When amorphous Si₀.₈₉Al₀.₁₁O₀.₂N₁.₁₆ is calculated with r2SCAN+rVV10 (remark: a learned potential made the glass), the phonon contribution to the entropy at 300 K is 1.25 k_B per atom and the E_ZPE is 109 meV atom⁻¹.
We ran r2SCAN+rVV10 on amorphous In₂O₃-SnO₂ (molar ratio 78.6:21.4) (remark: a learned potential made the glass) and found that its phonon contribution to the entropy at 300 K is 2.68 k_B per atom and its E_ZPE is 60.9 meV atom⁻¹.
We ran r2SCAN+rVV10 on amorphous Si₀.₇₃Al₀.₂₇O₁.₃₃N₀.₃₅ (remark: a learned potential made the glass) and found that its phonon contribution to the entropy at 300 K is 1.55 k_B per atom and its E_ZPE is 103 meV atom⁻¹.
We ran r2SCAN+rVV10 on amorphous Ge34As30Te22Se14 (remark: a learned potential made the glass) and found that its phonon contribution to the entropy at 300 K is 4.92 k_B per atom and its E_ZPE is 25.7 meV atom⁻¹.
We ran r2SCAN on amorphous Fe₆₉W₅Si₁₅B₁₁ (at.%) (remark: a learned potential made the glass) and found that its phonon contribution to the entropy at 300 K is 3.15 k_B per atom and its E_ZPE is 46.1 meV atom⁻¹.
When amorphous ZrO₂–Al₂O₃ (87 mol% ZrO₂, 13 mol% Al₂O₃) is calculated with r2SCAN+rVV10 (remark: a learned potential made the glass), the phonon contribution to the entropy at 300 K is 2.10 k_B per atom and the E_ZPE is 72.9 meV atom⁻¹.
When amorphous Ge26S74 is calculated with r2SCAN+rVV10 (remark: a learned potential made the glass), the phonon contribution to the entropy at 300 K is 3.70 k_B per atom and the E_ZPE is 43.5 meV atom⁻¹.
When amorphous SiO₂–La₂O₃ (94.7 mol% SiO₂, 5.3 mol% La₂O₃) is calculated with r2SCAN+rVV10 (remark: a learned potential made the glass; the cells have voids), the phonon contribution to the entropy at 300 K is 1.83 k_B per atom and the E_ZPE is 100 meV atom⁻¹.